First-principles data

r2SCAN+rVV10 shifted to the HSE06 gap run on K2NbI2Br4 (space group C2/m) finished: static refractive index n(0) = 2.08, high-frequency dielectric constant = 4.32, index of refraction at 589 nm = 2.27, long-wavelength refractive-index anisotropy = 0.167, birefringence value (Δn) at λ = 589 nm = 0.333, threshold energy for direct absorption of 1 per micrometer = 1.64 eV
r2SCAN shifted to the HSE06 gap run on YCuSe2 (space group P2/m) finished: static refractive index n(0) = 2.82, high-frequency dielectric constant = 7.93, index of refraction at 589 nm = 3.33, long-wavelength refractive-index anisotropy = 0.061, birefringence value (Δn) at λ = 589 nm = 0.265, threshold energy for direct absorption of 1 per micrometer = 2.02 eV